Computed values

CaPt4In (F-43m); DFT (r2SCAN); reflectance (λ = 450 nm) 69 %; reflectance (λ = 550 nm) 59 %; reflectance (λ = 633 nm) 57 %; reflectance (λ = 650 nm) 56 %
Cu₆GaSn (P-6m2); DFT (r2SCAN); reflectance (λ = 450 nm) 53 %; reflectance (λ = 550 nm) 48 %; reflectance (λ = 633 nm) 49 %; reflectance (λ = 650 nm) 62 %
Ba₃Pt₂Sb₄ (C2/m); r2SCAN+rVV10; reflectance (λ = 450 nm) 42 %; reflectance (λ = 550 nm) 41 %; reflectance (λ = 633 nm) 42 %; reflectance (λ = 650 nm) 43 %
La₂Ga₃Ge₄ (Cmce); DFT (r2SCAN); reflectance (λ = 450 nm) 64 %; reflectance (λ = 550 nm) 64 %; reflectance (λ = 633 nm) 64 %; reflectance (λ = 650 nm) 64 %
Ti2Ni2Zn3 (R-3m); DFT (r2SCAN); reflectance (λ = 450 nm) 46 %; reflectance (λ = 550 nm) 51 %; reflectance (λ = 633 nm) 60 %; reflectance (λ = 650 nm) 60 %
Mo₃RhB₃ (Cmcm); DFT (r2SCAN); reflectance (λ = 450 nm) 55 %; reflectance (λ = 550 nm) 59 %; reflectance (λ = 633 nm) 63 %; reflectance (λ = 650 nm) 64 %
La₂YInC (P4/mmm); DFT (r2SCAN); reflectance (λ = 450 nm) 46 %; reflectance (λ = 550 nm) 51 %; reflectance (λ = 633 nm) 48 %; reflectance (λ = 650 nm) 48 %
La₈PtSe₄S₃ (R-3m); r2SCAN+rVV10; reflectance (λ = 450 nm) 17 %; reflectance (λ = 550 nm) 17 %; reflectance (λ = 633 nm) 41 %; reflectance (λ = 650 nm) 44 %
Y₃ScCSb₂ (Immm); DFT (r2SCAN); reflectance (λ = 450 nm) 39 %; reflectance (λ = 550 nm) 32 %; reflectance (λ = 633 nm) 29 %; reflectance (λ = 650 nm) 29 %
SrMg₂Cu₂ (I4/mmm); DFT (r2SCAN); reflectance (λ = 450 nm) 61 %; reflectance (λ = 550 nm) 79 %; reflectance (λ = 633 nm) 81 %; reflectance (λ = 650 nm) 80 %
Ti₄C₃N (Pm-3m); DFT (r2SCAN); reflectance (λ = 450 nm) 46 %; reflectance (λ = 550 nm) 40 %; reflectance (λ = 633 nm) 39 %; reflectance (λ = 650 nm) 39 %
Y₂FeB (R3m); r2SCAN+rVV10; reflectance (λ = 450 nm) 55 %; reflectance (λ = 550 nm) 59 %; reflectance (λ = 633 nm) 54 %; reflectance (λ = 650 nm) 54 %